We ran r2SCAN+U shifted to the HSE06 gap on Ba2W3O10 (C2/m) and found that its computed absorption onset relative to the band gap is 0.16 eV, its photon energy at which the direct absorption coefficient reaches 10 μm⁻¹ is 3.04 eV, its 589 nm absorption coefficient due to k-conserving transitions is 4.2 per μm and its ideal solar cell efficiency for a 0.5 μm thick absorber with direct absorption only is 26.1 %. When AgYGe₂S₆ (C2/c) is calculated with r2SCAN shifted to the HSE06 gap, the computed absorption onset relative to the band gap is 0.17 eV, the photon energy at which the direct absorption coefficient reaches 10 μm⁻¹ is 2.98 eV, the 589 nm absorption coefficient due to k-conserving transitions is 0.00 per μm and the ideal solar cell efficiency for a 0.5 μm thick absorber with direct absorption only is 8.6 %.